According to DFT-r2SCAN, CaIn5Ga (P4/mmm) has a formation enthalpy of -0.21 eV atom⁻¹.

At the DFT-r2SCAN level, Co2Pt3Cu (P4/mmm) shows a formation enthalpy of -0.16 eV atom⁻¹.

At the DFT (LDA) level, Pb4Cu2SeTe5 (P3m1) (remark: doubtful: it includes the strain energy of another functional's geometry) shows a formation enthalpy of -0.16 eV atom⁻¹.

According to DFT-HSE06, Mg2CdTe3 (P4_2/mmc) has a formation enthalpy of -0.80 eV atom⁻¹.

At the DFT-r2SCAN level, TiNb3C2N2 (I4/mmm) shows a formation enthalpy of -1.09 eV atom⁻¹.

At the DFT-r2SCAN level, Sc3SnS6 (R-3) shows a formation enthalpy of -1.66 eV atom⁻¹.

According to DFT-r2SCAN, Zr5CN4 (P6_3/mmc) has a formation enthalpy of -1.77 eV atom⁻¹.

According to DFT-r2SCAN, FeOsZn (P4/nmm) has a formation enthalpy of 0.09 eV atom⁻¹.

At the PBEsol+D3(BJ) level, InAlS3 (R3c) (remark: doubtful: it includes the strain energy of another functional's geometry) shows a formation enthalpy of -0.95 eV atom⁻¹.

At the r2SCAN+rVV10 level, Sc3Sb2Te (Immm) shows a formation enthalpy of -1.23 eV atom⁻¹.

According to DFT-r2SCAN, Cu2In2TeS3 (C2) has a formation enthalpy of -0.55 eV atom⁻¹.

At the DFT-HSE06 level, Y3Ag8 (C2/m) (remark: doubtful: it includes the strain energy of another functional's geometry) shows a formation enthalpy of -0.23 eV atom⁻¹.